chromium(II) bromide (CrBr₂) (space group C2/m, monoclinic); HSE; size of the largest magnetic moment inside any chromium atomic sphere 3.56 Bohr magnetons
Ag5CuCl8 (space group I-4); HSE; size of the largest magnetic moment inside any copper atomic sphere 0.67 Bohr magnetons; size of the largest magnetic moment inside any silver atomic sphere 0.11 Bohr magnetons; size of the largest magnetic moment inside any chlorine atomic sphere 0.10 Bohr magnetons
La₂NiScS₅ (space group Cmc2₁, orthorhombic); HSE; size of the largest magnetic moment inside any nickel atomic sphere 0.90 Bohr magnetons
cobalt(II) hexafluoroarsenate (Co(AsF₆)₂) (space group P1̄, triclinic); HSE; size of the largest magnetic moment inside any cobalt atomic sphere 2.67 Bohr magnetons
ZnFeO₃ (space group P1̄, triclinic); HSE; size of the largest magnetic moment inside any iron atomic sphere 3.27 Bohr magnetons
K₃IrCl₇ (space group Cm, monoclinic); HSE; size of the largest magnetic moment inside any iridium atomic sphere 0.57 Bohr magnetons
MgTi2O4 (space group I41/a); HSE; size of the largest magnetic moment inside any titanium atomic sphere 0.67 Bohr magnetons
BaLaF₆ (space group P1̄, triclinic); HSE; size of the largest magnetic moment inside any fluorine atomic sphere 0.61 Bohr magnetons